When Sc3CuAl3Ge2 [P-62m] is calculated with PET-OMAD-S (machine-learned potential), the lowest zone-center optical phonon frequency (negative if imaginary) is 125.7 cm-1.

When Cs2TlCl3 [Immm] (+1.5% (001) biaxial strain) is calculated with DFT-LDA, the lowest zone-center optical phonon frequency (negative if imaginary) is -53.95 cm-1.

We ran HSE on InBiS4 [P2/c] and found that its lowest zone-center optical phonon frequency (negative if imaginary) is -75.60 cm-1.

We ran GGA-PBEsol on KNaCd2Bi2 [P4mm] and found that its lowest zone-center optical phonon frequency (negative if imaginary) is 21.64 cm-1.

We ran PET-MAD-S 1.6 (machine-learned potential) on CaZrCl6 [Fm-3m] and found that its lowest zone-center optical phonon frequency (negative if imaginary) is -48.40 cm-1.

When HgCd4STe4 [R3m] (+1.6% biaxial strain in the (0001) plane, other dimensions held) is calculated with GGA-PBEsol, the lowest zone-center optical phonon frequency (negative if imaginary) is 18.89 cm-1.

When InGa3PAs3 [Amm2] is calculated with r²SCAN, the lowest zone-center optical phonon frequency (negative if imaginary) is 48.58 cm-1.

When K2BaTa2O7 [I4/mmm] is calculated with MACE-MPA-0 (machine-learned potential), the lowest zone-center optical phonon frequency (negative if imaginary) is 62.05 cm-1.

When CaIn2O4 [Fd-3m] (-3.6% (001) biaxial strain) is calculated with GGA-PBEsol, the lowest zone-center optical phonon frequency (negative if imaginary) is 82.40 cm-1.

When IrRuCu2Al4 [P3m1] is calculated with GGA-PBEsol, the lowest zone-center optical phonon frequency (negative if imaginary) is 64.99 cm-1.

When BaCaAu2Bi2 [P-3m1] is calculated with GGA-PBEsol, the lowest zone-center optical phonon frequency (negative if imaginary) is 18.30 cm-1.

We ran r²SCAN on K2TeS2 [Cmc21] and found that its lowest zone-center optical phonon frequency (negative if imaginary) is 61.99 cm-1.

When Ga3AlAs3Sb [Amm2] is calculated with GGA-PBEsol, the lowest zone-center optical phonon frequency (negative if imaginary) is 44.63 cm-1.

When HfCoZn [Cmcm] (uniaxial strain ∥ [100]: +1.5%, transverse dimensions constant) is calculated with HSE, the lowest zone-center optical phonon frequency (negative if imaginary) is 113.2 cm-1.

We ran SevenNet-l3i5 (machine-learned potential) on TaPd2 [Immm] (-0.75% (100) biaxial strain) and found that its lowest zone-center optical phonon frequency (negative if imaginary) is 97.33 cm-1.

We ran GGA-PBEsol on Ca2ZrTiN4 [P4mm] and found that its lowest zone-center optical phonon frequency (negative if imaginary) is 72.65 cm-1.